Calculated properties

formula & space group & system & method & remark & result & experiment \\
\hline
As$_2$Mg & I4$_1$22 & - & SG4 & - & directionally averaged hole effective mass (harmonic mean) 0.228 m₀; G$_{VRH}$ 14.02 GPa; VRH-averaged elastic modulus E 37.85 GPa; c$_{11}$ 44.81 GPa; c$_{12}$ 39.00 GPa; c$_{13}$ 33.37 GPa & - \\
Ni5SbAs & P4/mmm & - & r2SCAN meta-GGA & - & density of states at the Fermi level 0.77 per eV per atom & - \\
FeRbS$_3$Ti & Cmcm & - & r2SCAN meta-GGA & - & a-axis electron effective mass 0.67 m₀; electron effective mass along the c axis 3.5 m₀; conduction-band effective mass along b 9.5 m₀ & - \\
V13Mo2 & P-1 & - & r2SCAN meta-GGA & - & shear modulus G 55.4 GPa; modulus of elasticity 150 GPa; Poisson's ratio 0.35; mass density 6.90 g/cm^3; modulus of hydrostatic compression 166 GPa; universal anisotropy 0.70 & - \\
CsH$_5$N$_2$ & Pnma & P$_{\mathrm{N}}$ defect, Wyckoff 4c, x = 0.14, y = 0.25, z = 0.38 & r2SCAN with HSE06 band edges & - & no. of unpaired e⁻ (charge +1) 1; no. of unpaired e⁻ (charge 0) 0.00 & - \\
Bi$_2$HgS$_2$Se$_2$ & R$\bar{3}$m & - & r2SCAN+D4 & - & volume 26.0 Å³ per atom & - \\
MgP4 & P21/c & - & r2SCAN meta-GGA & - & mass density 2.49 g/cm^3; energy above the lowest-energy combination of other phases -111 meV/atom; energy of cohesion 3.45 eV per atom & density = 2.56 g/cm³ (CdP4 type, powder, directly measured density) \\
Pnma LaRhO$_3$(100) with a P$\bar{4}$m2 Si$_3$Ge(112) [diamond structure (110)] overlayer & - & - & r2SCAN+rVV10 with HSE06 band edges & - & VBM of Si$_3$Ge relative to LaRhO$_3$ 1.20 eV; CBM of Si$_3$Ge relative to LaRhO$_3$ -0.123 eV & - \\
Br$_2$Cl$_6$HfI$_4$Mo$_6$S$_{14}$ & C2/m & - & r2SCAN+rVV10 & - & mass density 3.96 g/cm^3; energy above the lowest-energy combination of other phases 22 meV/atom; energy of cohesion 4.01 eV per atom & - \\
CsNpO$_8$P$_2$ & P$\bar{3}$ & temperature: 300 K & r2SCAN meta-GGA & - & phonon thermal conductivity for a grain size of 100 nm 1.0 W/m·K; constant-volume heat capacity 1.65 MJ/(m³ K) & - \\
AgAsSe$_3$Sn & P2$_1$/m & - & r2SCAN+rVV10 & - & ratio of bulk modulus to shear modulus 1.72; longitudinal sound velocity v$_L$ 3.00 km s⁻¹; speed of sound (transverse waves) 1.72 km s⁻¹; Debye sound velocity v$_D$ 1.91 km s⁻¹; Debye temperature 197 K; minimum lattice thermal conductivity 0.43 W/m·K & - \\
rock-salt cadmium oxide & - & - & r2SCAN meta-GGA & without scattering by electrons & r2SCAN-BTE κ$_l$ ∥ a at 300 K 11.67 W/m·K; b-axis lattice thermal conductivity at 300 K from the Boltzmann transport equation with r2SCAN 11.67 W/m·K; κ$_L$ along c at 300 K (r2SCAN-BTE) 11.67 W/m·K; mean κ$_{lat}$ at 300 K with no phonon–isotope scattering (r2SCAN phonon BTE) 11.87 W/m·K; LTC in the direction of easiest heat flow at 300 K from the phonon Boltzmann equation at the r2SCAN level 11.67 W/m·K & - \\
CoGaRuV & F$\bar{4}$3m & - & DFT-LDA & - & calculated energy band gap 0.00 eV & - \\
AmN$_2$O$_2$Si$_2$ & P1 & - & r2SCAN meta-GGA & - & energy above the ground-state hull 0.0 meV/atom; energy of cohesion 6.02 eV per atom; mass density 6.56 g/cm^3; formation energy E$_f$ calculated with spin–orbit coupling (SOC) -2.158 eV per atom & - \\
C10H8MnO6 & C2/c & - & r2SCAN+rVV10 and HSE06 & - & static ε$_r$ 4.2 & - \\
AgCu2SiS4 & I-42m & - & r2SCAN meta-GGA & - & mean Bader charge on silver atoms 0.48 e; mean Bader charge on copper atoms 0.62 e; mean Bader charge on silicon atoms 2.64 e; mean Bader charge on sulfur atoms -1.09 e & - \\